Computed values

crystal, space group, theory, reflectance (450 nm) [%], reflectance (550 nm) [%], reflectance (633 nm) [%], reflectance (650 nm) [%]
intermetallic Y4PdAg3, P4/mmm, r²SCAN, 33, 39, 52, 56
Ca3PdGe3 (calcium palladium germanide), Cmcm, r²SCAN, 46, 49, 49, 50
Ag3 Ge1 Sc2 Se6, C2/m, r²SCAN, 39, 34, 32, 33
Sc10Sn4N3 (scandium tin nitride), I4/mmm, r²SCAN, 38, 40, 43, 43
Sc5GaAl2, I4/mcm, r²SCAN, 43, 45, 50, 52
Zr2Ta3Si4 (zirconium tantalum silicide), P21/c, r²SCAN, 46, 50, 53, 53
TaNb2Si2 (tantalum niobium silicide), P4/mbm, r²SCAN, 46, 53, 56, 56
HgSnSe (mercury tin selenide), Cmcm, r2SCAN+rVV10, 54, 51, 50, 51